## Ag2W2O7 (P-1, no. 2), F(O) defect, Wyckoff position 2i (0.17, 0.51, 0.7)
r2SCAN with HSE06 band edges results
remark: further charges may be stable
photoluminescence linewidth at 300 K for recombination of a valence-band hole with the defect in charge state 0: 0.52 eV

## Lu3Ga5O12 (Ia-3d, no. 230), v(O) defect
r2SCAN with HSE06 band edges results
remark: further charges may be stable
photoluminescence linewidth at 300 K for recombination of a valence-band hole with the defect in charge state +1: 0.68 eV

## ordered Ca3BiAs0.5P0.5 (P2_1/c, no. 14), Co(Ca) defect, reduced coordinates (0.14, 0.04, 0.25), position 4e
r2SCAN+rVV10 with HSE06 band edges results
photoluminescence linewidth at 300 K for recombination of a valence-band hole with the defect in charge state -1: 0.28 eV

## Ag2Zr(SeO3)2F2 (Cmce, no. 64), S(F) defect, Wyck. 8f, x/a = 0, y/b = 0.09, z/c = 0.12
r2SCAN with HSE06 band edges results
remark: further charges may be stable
emission linewidth at 300 K for electron capture by the 0 charge state: 0.49 eV

## 3C-SiC (F-43m, no. 216), Na(Si) defect
DD-RSH-CAM results
remark: further charges may be stable
photoluminescence linewidth at 300 K for recombination of a valence-band hole with the defect in charge state -1: 0.40 eV

## double perovskite La2MgPtO6, Ca(La) defect
r2SCAN with HSE06 band edges results
remark: further charges may be stable
emission linewidth at 300 K for electron capture by the 0 charge state: 0.52 eV

## ZnInGaO4 (R3m, no. 160), F(i) defect
r2SCAN with HSE06 band edges results
remark: further charges may be stable
emission linewidth at 300 K for electron capture by the 0 charge state: 0.60 eV

## GaNbO4 (C2/m, no. 12), Fe(Nb) defect
r2SCAN with HSE06 band edges results
photoluminescence linewidth at 300 K for recombination of a valence-band hole with the defect in charge state -2: 0.62 eV

## LiNbO3-type LiTaO3, W(Li) defect
HSE06 hybrid DFT results
photoluminescence linewidth at 300 K for recombination of a valence-band hole with the defect in charge state +4: 0.76 eV

## o-MgB12C2, v(B) defect, 8h site at (0, 0.09, 0.68)
r2SCAN with HSE06 band edges results
photoluminescence linewidth at 300 K for recombination of a valence-band hole with the defect in charge state -1: 0.35 eV

## α-MoO3 (Pnma), Cl on O's site, site 4c at 0.23 0.25 0.03
HSE06 hybrid DFT results
remark: further charges may be stable
photoluminescence linewidth at 300 K for recombination of a valence-band hole with the defect in charge state 0: 0.60 eV

## BiScTe3 (R3m), Te on Bi's site
r2SCAN+rVV10 with HSE06 band edges results
remark: further charges may be stable
photoluminescence linewidth at 300 K for recombination of a valence-band hole with the defect in charge state -2: 0.31 eV

## Ca2Ti3O8 (C2/m, no. 12), Ca(Ti) defect, 4h site at (0, 0.27, 0.5)
r2SCAN with HSE06 band edges results
remark: further charges may be stable
emission linewidth at 300 K for electron capture by the -1 charge state: 0.76 eV

## Li5TaO5 (C2/m, no. 12), Mg(Li) defect, Wyckoff position 4i (0.29, 0, 0.15)
r2SCAN with HSE06 band edges results
remark: further charges may be stable
photoluminescence linewidth at 300 K for recombination of a valence-band hole with the defect in charge state 0: 0.58 eV

## Sr3Ge2B6O16 (P-1, no. 2), B(Ge) defect
r2SCAN with HSE06 band edges results
remark: further charges may be stable
emission linewidth at 300 K for electron capture by the 0 charge state: 0.96 eV

## LiNbCl6 (R-3), Cl vacancy
r2SCAN+rVV10 with HSE06 band edges results
remark: further charges may be stable; The perfect crystal gains by a distortion that a defect or a carrier set off in another calculation, so it is probably unstable at 0 K, and these numbers are for the undistorted form
photoluminescence linewidth at 300 K for recombination of a valence-band hole with the defect in charge state 0: 0.43 eV

## Zr3O3N2 (Cmcm, no. 63), Al(Zr) defect, 4c (0, 0.19, 0.25)
r2SCAN with HSE06 band edges results
remark: further charges may be stable
emission linewidth at 300 K for electron capture by the 0 charge state: 0.59 eV

## aragonite-type PrBO3, v(Pr) defect
r2SCAN with HSE06 band edges results
remark: further charges may be stable
emission linewidth at 300 K for electron capture by the -2 charge state: 0.83 eV

## Ba2SiSe4 (P2_1/m, no. 11), v(Se) defect, 4f site at (0.01, 0.51, 0.28)
r2SCAN+rVV10 with HSE06 band edges results
remark: further charges may be stable
emission linewidth at 300 K for electron capture by the +1 charge state: 0.55 eV

## Sr2TiO(PO4)2 (Cc, no. 9), Sr(i) defect
r2SCAN with HSE06 band edges results
remark: further charges may be stable
photoluminescence linewidth at 300 K for recombination of a valence-band hole with the defect in charge state +1: 0.72 eV

## HfS3 (P21/m), Hf vacancy
r2SCAN+rVV10 with HSE06 band edges results
photoluminescence linewidth at 300 K for recombination of a valence-band hole with the defect in charge state -2: 0.24 eV

## Hf2N2S (Immm, no. 71), P(S) defect
r2SCAN with HSE06 band edges results
emission linewidth at 300 K for electron capture by the 0 charge state: 0.40 eV

## monoclinic AlNbO4, Si(Al) defect
r2SCAN with HSE06 band edges results
remark: further charges may be stable
photoluminescence linewidth at 300 K for recombination of a valence-band hole with the defect in charge state 0: 0.67 eV

## orthorhombic-II HfO2, v(Hf) defect
r2SCAN with HSE06 band edges results
emission linewidth at 300 K for electron capture by the -3 charge state: 0.63 eV